Q: What does HSE06 + spin-orbit coupling give for p-type conduction in AACH (NH₄Al(CO₃)(OH)₂) [Pnma, #62]?
A: The Seebeck coefficient at 900 K (doping 1e+18 per cm³) is 805 μV/K, the Seebeck coefficient at 900 K (doping 1e+19 per cm³) is 607 μV/K, the Seebeck coefficient at 900 K (doping 1e+20 per cm³) is 409 μV/K and the Seebeck coefficient at 900 K (doping 1e+21 per cm³) is 210 μV/K.

Task: estimate the r²SCAN + spin-orbit coupling result for p-type conduction in AgVOF₄ [P2₁/c, #14] (remark: The holes are so heavy that they may hop rather than move in bands, which the calculation assumes).
Answer: Seebeck coefficient at 900 K (doping 1e+18 per cm³) 816 μV/K, Seebeck coefficient at 900 K (doping 1e+19 per cm³) 622 μV/K, Seebeck coefficient at 900 K (doping 1e+20 per cm³) 423 μV/K and Seebeck coefficient at 900 K (doping 1e+21 per cm³) 223 μV/K